Computed values

When mu-phase Ta7Fe6 is calculated with r2SCAN meta-GGA, the square root of the per-axis mean-square displacement (MSD) of Ta at 298 K is 0.061 Å and the square root of the per-axis mean-square displacement (MSD) of Fe at 298 K is 0.062 Å.

When AgMgRuF6 (P-31c) is calculated with r2SCAN meta-GGA, the square root of the per-axis mean-square displacement (MSD) of Ag at 298 K is 0.124 Å, the square root of the per-axis mean-square displacement (MSD) of Mg at 298 K is 0.115 Å, the square root of the per-axis mean-square displacement (MSD) of Ru at 298 K is 0.104 Å and the square root of the per-axis mean-square displacement (MSD) of F at 298 K is 0.138 Å.

We ran r2SCAN meta-GGA on YAgOTe (P4/nmm) and found that its square root of the per-axis mean-square displacement (MSD) of Ag at 298 K is 0.135 Å, its square root of the per-axis mean-square displacement (MSD) of Y at 298 K is 0.079 Å, its square root of the per-axis mean-square displacement (MSD) of O at 298 K is 0.083 Å and its square root of the per-axis mean-square displacement (MSD) of Te at 298 K is 0.099 Å.

When Lu2MnS4 (Fd-3m) is calculated with r2SCAN meta-GGA, the square root of the per-axis mean-square displacement (MSD) of Lu at 298 K is 0.092 Å, the square root of the per-axis mean-square displacement (MSD) of Mn at 298 K is 0.099 Å and the square root of the per-axis mean-square displacement (MSD) of S at 298 K is 0.093 Å.

We ran r2SCAN meta-GGA on hexagonal C40 TiSi2 and found that its square root of the per-axis mean-square displacement (MSD) of Ti at 298 K is 0.055 Å and its square root of the per-axis mean-square displacement (MSD) of Si at 298 K is 0.070 Å.

We ran r²SCAN+U on Zn2VO(PO4)2 (I4cm) and found that its square root of the per-axis mean-square displacement (MSD) of Zn at 298 K is 0.102 Å, its square root of the per-axis mean-square displacement (MSD) of V at 298 K is 0.098 Å, its square root of the per-axis mean-square displacement (MSD) of P at 298 K is 0.086 Å and its square root of the per-axis mean-square displacement (MSD) of O at 298 K is 0.128 Å.

We ran r²SCAN+U on ScZrMoO6 (P4_2nm) and found that its square root of the per-axis mean-square displacement (MSD) of Sc at 298 K is 0.071 Å, its square root of the per-axis mean-square displacement (MSD) of Zr at 298 K is 0.072 Å, its square root of the per-axis mean-square displacement (MSD) of Mo at 298 K is 0.059 Å and its square root of the per-axis mean-square displacement (MSD) of O at 298 K is 0.078 Å.

We ran r2SCAN meta-GGA on LaAg2 (Imma) and found that its square root of the per-axis mean-square displacement (MSD) of La at 298 K is 0.120 Å and its square root of the per-axis mean-square displacement (MSD) of Ag at 298 K is 0.124 Å.